{"compound": "tetragonal Pd8Zn", "space_group": "I4/mmm, tetragonal", "method": "PBEsol", "ΔHf [eV/atom]": -0.2}
{"compound": "tetragonal Ta4Nb3W", "space_group": "P4/mmm, tetragonal", "system": "-0.8% axial strain in the [100] direction", "method": "r2SCAN", "DOS within ~0.2 eV of EF [states/eV per atom]": 1.220, "strain energy [meV per atom]": 0.529, "σ_uniaxial (tensile > 0) [GPa]": -1.192}
{"compound": "cubic Ge(110) deposited on tetragonal CdSiAs2(110)", "method": "r²SCAN+rVV10 with dielectric-dependent hybrid r²SCAN band edges", "remark": "not checked against measurements", "hole barrier from Ge into CdSiAs2 [eV]": 0.83, "electron barrier from CdSiAs2 into Ge [eV]": -0.10}
{"compound": "trigonal La6TiNbBi10", "space_group": "P-31m, trigonal", "method": "r2SCAN", "ΔHf [eV/atom]": -0.9}
{"compound": "trigonal Co2AlGe2", "space_group": "P-3m1, trigonal", "system": "(0001) facet, slab thickness = 9.4 Å", "method": "PBEsol+DMFT", "calculated E_gap [eV]": 0.0}
{"compound": "ZnIn2GeP4", "space_group": "I-42m", "system": "(211) surface", "method": "r2SCAN", "specific surface energy [J/m²]": 0.8}
{"compound": "tetragonal AlSnSe2", "space_group": "I4/mcm, tetragonal", "system": "mobile electrons", "method": "r²SCAN+SOC", "remark": "The undoped crystal's own electrons and holes change the coefficient by 10 μV/K or more up to 10²¹ per cm³ at 300 K, up to 10²¹ at 600 K and up to 10²¹ at 900 K, and the second set's often at heavier doping and lower temperature too. Those values hang on the overlap, and on giving electrons and holes the same relaxation time. r2SCAN can close a real gap. HSE06 gives these bands no gap", "thermopower S with 1e+18 carriers/cm³ at 600 K [μV K⁻¹]": -7, "thermopower S with 1e+19 carriers/cm³ at 600 K [μV K⁻¹]": -7, "thermopower S with 1e+20 carriers/cm³ at 600 K [μV K⁻¹]": -7, "thermopower S with 1e+21 carriers/cm³ at 600 K [μV K⁻¹]": -4}
{"compound": "Ru3Pt2NiAl2", "space_group": "P4/mmm", "system": "+1.8% shear strain between [001] and [110]", "method": "r2SCAN", "average nearest-neighbor distance ⟨dNN⟩ [angstrom]": 2.576, "shortest Ru–neighbor distance in the first coordination shell [angstrom]": 2.548, "longest Ru–neighbour distance in the first coordination sphere [angstrom]": 2.773}